Computed values

Mg2CoGa in P63/mmc was studied in r2SCAN, where its energy above the convex hull equals 119 meV/atom, its crystal binding energy relative to isolated atoms equals 2.78 eV/atom, its Fermi-level density of states equals 0.53 per eV per atom, its band value of the electronic specific heat coefficient equals 4.96 mJ/(mol K²) and its density ρ equals 4.41 g/cm3.

Within r²SCAN+rVV10, Rb3Pa2S5Cl2 in I4/mmm, tetragonal is found to have an energy above the convex hull of 64 meV/atom, a crystal binding energy relative to isolated atoms of 4.79 eV/atom, a Fermi-level density of states of 0.93 per eV per atom, a band value of the electronic specific heat coefficient of 26.3 mJ/(mol K²), a density ρ of 4.18 g/cm3 and an E_form (SOC) of -1.946 eV/atom.

MgZrZn2 in P4/mmm, tetragonal was studied in r2SCAN, where its energy above the convex hull equals 36 meV/atom, its crystal binding energy relative to isolated atoms equals 2.83 eV/atom, its Fermi-level density of states equals 0.38 per eV per atom, its band value of the electronic specific heat coefficient equals 3.56 mJ/(mol K²) and its density ρ equals 5.74 g/cm3.

CrPN3 in Amm2 was studied in r2SCAN, where its energy above the convex hull equals 157 meV/atom, its crystal binding energy relative to isolated atoms equals 4.66 eV/atom, its Fermi-level density of states equals 0.22 per eV per atom, its band value of the electronic specific heat coefficient equals 2.65 mJ/(mol K²) and its density ρ equals 3.47 g/cm3.

TiIrAl in P-62m was studied in r2SCAN, where its energy above the convex hull equals 17 meV/atom, its crystal binding energy relative to isolated atoms equals 6.08 eV/atom, its Fermi-level density of states equals 0.18 per eV per atom, its band value of the electronic specific heat coefficient equals 1.29 mJ/(mol K²), its density ρ equals 9.80 g/cm3 and its E_form (SOC) equals -0.944 eV/atom.

Within r2SCAN, VWIr6 in P-6m2 is found to have an energy above the convex hull of 0.0 meV/atom, a crystal binding energy relative to isolated atoms of 7.39 eV/atom, a Fermi-level density of states of 0.48 per eV per atom, a band value of the electronic specific heat coefficient of 9.12 mJ/(mol K²), a density ρ of 20.39 g/cm3 and an E_form (SOC) of -0.461 eV/atom.

Ni5PtTe12 in C2/m, monoclinic was studied in r²SCAN+rVV10, where its energy above the convex hull equals 12 meV/atom, its crystal binding energy relative to isolated atoms equals 3.64 eV/atom, its Fermi-level density of states equals 0.46 per eV per atom, its band value of the electronic specific heat coefficient equals 19.4 mJ/(mol K²), its density ρ equals 7.84 g/cm3 and its E_form (SOC) equals -0.261 eV/atom.

Within r2SCAN, Hf2CuSi2 in C2/m, monoclinic is found to have an energy above the convex hull of 9 meV/atom, a crystal binding energy relative to isolated atoms of 5.91 eV/atom, a Fermi-level density of states of 0.36 per eV per atom, a band value of the electronic specific heat coefficient of 4.20 mJ/(mol K²), a density ρ of 10.03 g/cm3 and an E_form (SOC) of -0.723 eV/atom.

Within r2SCAN, Rh2NbSi in P4/mmm, tetragonal is found to have an energy above the convex hull of 90 meV/atom, a crystal binding energy relative to isolated atoms of 6.23 eV/atom, a Fermi-level density of states of 0.40 per eV per atom, a band value of the electronic specific heat coefficient of 3.80 mJ/(mol K²) and a density ρ of 9.67 g/cm3.

Li3InPu3S8 in R-3m was studied in r2SCAN, where its energy above the convex hull equals 44 meV/atom, its crystal binding energy relative to isolated atoms equals 4.35 eV/atom, its Fermi-level density of states equals 0.52 per eV per atom, its band value of the electronic specific heat coefficient equals 18.6 mJ/(mol K²), its density ρ equals 5.63 g/cm3 and its E_form (SOC) equals -1.653 eV/atom.

Within r2SCAN, Ba2NiCuZn6 in Fm-3m, cubic is found to have an energy above the convex hull of 76 meV/atom, a crystal binding energy relative to isolated atoms of 2.29 eV/atom, a Fermi-level density of states of 0.57 per eV per atom, a band value of the electronic specific heat coefficient of 13.4 mJ/(mol K²) and a density ρ of 6.11 g/cm3.

Within r2SCAN, Sc2Al2Ge2C in I4/mmm, tetragonal is found to have an energy above the convex hull of 36 meV/atom, a crystal binding energy relative to isolated atoms of 4.95 eV/atom, a Fermi-level density of states of 0.10 per eV per atom, a band value of the electronic specific heat coefficient of 1.54 mJ/(mol K²) and a density ρ of 4.43 g/cm3.